Simulation summary

Task: estimate the DFT-PBEsol result for LuAsS4 (I4_1/amd).
Answer: cell volume (24 atoms) 558.0 Å³